Simulation summary

We ran DFT-r2SCAN on beta-alane and found that its total spin moment is 0.00 μB per formula unit.
We ran DFT-r2SCAN on Sc$_3$Nb$_2$Ge$_3$ (space group #193) and found that its total spin moment is 0.00 μB per formula unit.
When BaCaMg$_2$Pd (space group #123) is calculated with DFT-r2SCAN, the total spin moment is 0.81 μB per formula unit.
When Y$_6$Cu$_{11}$O$_{24}$ (space group #2) is calculated with r²SCAN+U (remark: the magnetic order is undecided), the total spin moment is 1.00 μB per formula unit.
When barium nickelate (space group #221) is calculated with DFT-r2SCAN (remark: doubtful; other calculations of this phase find no net moment), the total spin moment is 1.44 μB per formula unit.
We ran DFT-r2SCAN on Ta2VCo9 (space group P4/mmm) and found that its total spin moment is 5.50 μB per formula unit.
We ran r²SCAN+rVV10 on Hg$_3$CdTe$_4$ (space group #215) and found that its total spin moment is 0.00 μB per formula unit.
When CuCo2O4 (space group Imma) is calculated with r²SCAN+rVV10 (remark: the magnetic order is undecided), the total spin moment is 0.00 μB per formula unit.